DFT results

formula	symmetry	measured	method	result
MoNbPt6	Pmm2	-	r²SCAN	modulus of elasticity in shear 101 GPa; Young's modulus of elasticity 270 GPa; Poisson's coefficient ν 0.34; theoretical density 18.3 g/cm^3; bulk modulus 280 GPa; elastic anisotropy index Aᵁ 0.54
MgTi5Zn6	Immm	-	r²SCAN	modulus of elasticity in shear 55.9 GPa; Young's modulus of elasticity 142 GPa; Poisson's coefficient ν 0.27; theoretical density 5.82 g/cm^3; bulk modulus 104 GPa; elastic anisotropy index Aᵁ 2.1
As2BaCuO7	P21/c	-	r²SCAN	modulus of elasticity in shear 29.2 GPa; Young's modulus of elasticity 74.5 GPa; Poisson's coefficient ν 0.28; theoretical density 4.79 g/cm^3; bulk modulus 50.8 GPa; elastic anisotropy index Aᵁ 1.5
ZrAs	Fm-3m	-	r²SCAN	modulus of elasticity in shear 68 GPa; Young's modulus of elasticity 172 GPa
Ga3Pt2Sc2Sn	Cm	-	r²SCAN	modulus of elasticity in shear 56.2 GPa; Young's modulus of elasticity 147 GPa; Poisson's coefficient ν 0.31; theoretical density 9.43 g/cm^3; bulk modulus 124 GPa; elastic anisotropy index Aᵁ 0.83
Ba7AgSb2O2	I4/mmm	-	r2SCAN+rVV10	modulus of elasticity in shear 19.1 GPa; Young's modulus of elasticity 49.0 GPa; Poisson's coefficient ν 0.28; theoretical density 5.44 g/cm^3; bulk modulus 36.7 GPa; elastic anisotropy index Aᵁ 0.06
Cl7FeSe	P1	-	r2SCAN+U+rVV10	modulus of elasticity in shear 7.5 GPa; Young's modulus of elasticity 18.8 GPa; Poisson's coefficient ν 0.25; theoretical density 2.66 g/cm^3; bulk modulus 12.7 GPa; elastic anisotropy index Aᵁ 0.14
Cs2I6Te	Fm-3m	density 4.7 g/cm³ (cubic)	r2SCAN+rVV10	modulus of elasticity in shear 7.4 GPa; Young's modulus of elasticity 18.9 GPa; Poisson's coefficient ν 0.28; theoretical density 4.81 g/cm^3; bulk modulus 14.1 GPa; elastic anisotropy index Aᵁ 0.57
Cu8Ge	I4/mmm	-	r²SCAN	modulus of elasticity in shear 47.6 GPa; Young's modulus of elasticity 130 GPa; Poisson's coefficient ν 0.36; theoretical density 9.06 g/cm^3; bulk modulus 156 GPa; elastic anisotropy index Aᵁ 2.3
CNiSr	P4/nmm	-	r2SCAN+rVV10	modulus of elasticity in shear 28.4 GPa; Young's modulus of elasticity 73.9 GPa; Poisson's coefficient ν 0.30; theoretical density 4.97 g/cm^3; bulk modulus 59.8 GPa; elastic anisotropy index Aᵁ 5.4
CaGa2N2	Pnnm	-	r²SCAN	modulus of elasticity in shear 83 GPa; Young's modulus of elasticity 202 GPa
Sc5Fe	C2/m	-	r²SCAN	modulus of elasticity in shear 35.0 GPa; Young's modulus of elasticity 87.7 GPa; Poisson's coefficient ν 0.25; theoretical density 3.56 g/cm^3; bulk modulus 59.0 GPa; elastic anisotropy index Aᵁ 0.31